Calculated properties

We ran HSE06 hybrid DFT on a vacancy–hydrogen defect pair (V_O–H_i) in α-SnO (P4/nmm, No. 129) (remark: the atom fills the vacancy; shallow levels aren't counted) and found that its charge state stable across the entire band gap is 1 e.